DFT results

At the PBEsol level, MgPb2Se3 [#71] shows a cell volume of 309.5 Å³ and a number of atoms in the cell of 12. At the r2SCAN+D3(BJ)-ATM level, BiBa4Cl5 [#71] shows a volume of the unit cell (Z = 2) of 762.3 Å³. According to r2SCAN+rVV10, paraelectric lead bismuth niobate has a unit cell volume of 373.8 Å³ and a number of atoms in the cell of 28. At the MACE-MPA-0 (machine-learned potential) level, GaAg6 [#12] shows a unit cell volume of 249.1 Å³ and a number of atoms in the cell of 14. According to LDA, Ta6C [P-31m] has a unit cell volume of 112.6 Å³, a number of atoms in the cell of 7 and a volume per atom of 16.08 Å³. According to r2SCAN, MgCaNa2F6 [#14] has a conventional cell volume (Z = 2) of 252.2 Å³. At the r2SCAN level, Pd5Fe4B [#1] shows a unit-cell volume (10 atoms) of 132.7 Å³ and a volume per atom of 13.27 Å³. According to PBEsol, ordered Sn0.125Si0.875 [#146] has a unit cell volume (hexagonal axes) of 462.7 Å³, a number of atoms in the cell of 24 and a volume per atom of 19.28 Å³. According to r2SCAN, LaBe3P3 [Pnma] has a unit cell volume of 458.1 Å³, a number of formula units Z of 4 and a volume per atom of 16.36 Å³. According to HSE06, Rh3GaC [Pm-3m] has a unit cell volume of 63.68 Å³ and a number of atoms in the cell of 5. According to MS2, SnAu2Mn [#225] has a unit-cell volume of 288.5 Å³, a number of formula units Z of 4 and a volume per atom of 18.03 Å³. At the MACE-MPA-0 (machine-learned potential) level, RuPt3Al4 [P4/mmm] shows a unit cell volume of 113.8 Å³ and a number of formula units Z of 1. According to r2SCAN+rVV10, LaCaTlCl6 [#163] has a volume of the unit cell (18 atoms) of 586.6 Å³. At the r2SCAN level, BeCu2 [#140] shows a volume of the conventional unit cell (12 atoms) of 122.5 Å³. At the r2SCAN+U level, tristrontium tungstate [#15] shows a volume of the unit cell (Z = 8) of 1145 Å³. At the PBEsol level, GaIn2P2As [#119] shows a volume of the unit cell of 292.8 Å³ and a number of formula units Z of 2. At the PBE+D3(BJ) level, W2NbTaSe8 [#25] shows a cell volume of 246.6 Å³ and a number of formula units Z of 1. At the SevenNet-l3i5 (machine-learned potential) level, monoclinic nickel(II) tungstate (remark: not the ground state) shows a unit-cell volume of 134.9 Å³, a number of atoms in the cell of 12 and a volume per atom of 11.24 Å³. At the PBEsol level, Cu5Co [#12] shows a unit cell volume (Z = 2) of 134.0 Å³. At the WC level, ZrSi2 [P6/mmm] shows a volume of the unit cell of 49.49 Å³, a number of atoms in the cell of 3 and a volume per atom of 16.50 Å³. According to PET-OMat-S (machine-learned potential), Ni5Co [#10] has a cell volume V (Z = 1) of 64.66 Å³. According to SevenNet-0 (machine-learned potential), NbRbCs2OF5 [#107] has a cell volume V of 433.7 Å³ and a number of formula units Z of 2. At the HSE06 level, AgCuZnSiTe4 [Pc] shows a unit cell volume of 456.0 Å³ and a number of atoms in the cell of 16. At the r2SCAN level, Ti6Si2B [P-62m] shows a unit-cell volume of 131.2 Å³ and a number of atoms in the cell of 9. According to r2SCAN+rVV10, Co4RbSb12 [#204] has a unit cell volume of 763.0 Å³ and a number of atoms in the cell of 34. At the PET-OMat-S (machine-learned potential) level, TlRbS [#156] shows a volume of the conventional unit cell (3 atoms) of 109.6 Å³ and a volume per atom of 36.52 Å³. At the r2SCAN+D3(BJ) level, Au4SrP2 [#166] shows a cell volume V (hexagonal axes) of 410.6 Å³, a number of atoms in the cell of 21 and a volume per atom of 19.55 Å³. At the PBEsol level, InNi6Mn [#123] shows a volume of the unit cell of 92.92 Å³, a number of atoms in the cell of 8 and a volume per atom of 11.61 Å³. According to PET-MAD-S 1.6+D3(BJ) (machine-learned potential), CaSF6 [C2] (remark: doubtful: it relaxed to a cell whose proportions differ from the given one's by over 8%) has a unit cell volume of 212.5 Å³, a number of atoms in the cell of 16 and a volume per atom of 13.28 Å³. At the PBEsol level, Sr2Cu2Ag [Immm] shows a volume of the conventional unit cell (Z = 2) of 230.6 Å³. According to r2SCAN+SOC, weberite-type La3TaO7 [Cmcm] has a conventional cell volume (Z = 4) of 659.9 Å³ and a volume per atom of 15.00 Å³. According to HSE06, ZnCu2B2S5 [#5] has a conventional cell volume (Z = 2) of 304.6 Å³.